Am2SiO4(CO3) (P-1) / DFT-r2SCAN / sizes of spin moments (with spin-orbit coupling, Am): 5.30 μB / net spin moment (with spin-orbit coupling): 11.67 μB per formula unit
NaUIBr4 (C2/m) / r2SCAN+U / sizes of spin moments (with spin-orbit coupling, U): 1.84 μB
intermetallic V2Ni5Ir (Pbam) / DFT-r2SCAN / sizes of spin moments (with spin-orbit coupling, V): 0.75 μB
calcium gallium iridium oxide Ca2GaIrO6 (P2_1/c) / DFT-r2SCAN / sizes of spin moments (with spin-orbit coupling, Ir): 0.68 μB
rubidium neptunium fluoride Rb3NpF7 (Cm) / r2SCAN+U / sizes of spin moments (with spin-orbit coupling, Np): 2.48 μB / net spin moment (with spin-orbit coupling): 2.87 μB per formula unit
thallium manganese niobium sulfide Tl6MnNbS8 (P-43m) / r2SCAN+rVV10 / sizes of spin moments (with spin-orbit coupling, Mn): 1.89 μB / net spin moment (with spin-orbit coupling): 1.99 μB per formula unit
thallium barium neptunium fluoride TlBa2NpF8 (I-4m2) / DFT-r2SCAN / sizes of spin moments (with spin-orbit coupling, Np): 3.42 μB
CsRbWF6 (P-31c) / r2SCAN+U / sizes of spin moments (with spin-orbit coupling, W): 0.92 μB / net spin moment (with spin-orbit coupling): 1.93 μB per formula unit
Mn5SnCl12 (C2/m) / r2SCAN+U+rVV10 / sizes of spin moments (with spin-orbit coupling, Mn): 4.51 μB / net spin moment (with spin-orbit coupling): 5.00 μB per formula unit
Ti2CrIr2AuAl2 (P-4m2) / DFT-r2SCAN / sizes of spin moments (with spin-orbit coupling, Ti): 0.26 μB / sizes of spin moments (with spin-orbit coupling, Cr): 1.64 μB / net spin moment (with spin-orbit coupling): 1.15 μB per formula unit
sodium silver manganese telluride NaAgMnTe2 (P3m1) / r2SCAN+rVV10 / sizes of spin moments (with spin-orbit coupling, Mn): 4.35 μB
sodium cerium telluride NaCe5Te8 (I-4) / r2SCAN+rVV10 / sizes of spin moments (with spin-orbit coupling, Ce): 1.03 μB / net spin moment (with spin-orbit coupling): 0.99 μB per formula unit